First-principles data

Task: estimate the r²SCAN result for Cs2SiP2 (#72).
Answer: electronic part of the relative permittivity at the r²SCAN level 5.10

Task: estimate the r²SCAN result for CuMgZnInSe4 (#82).
Answer: electronic part of the relative permittivity at the r²SCAN level 7.10